Within GGA-PBEsol, 8H-SiC in P6₃mc is found to have a volume of the unit cell (Z = 8) of 166.2 Å³.
Within r²SCAN, CaCuSeF in P4/nmm is found to have a volume of the unit cell of 130.6 Å³ and a number of formula units Z of 2.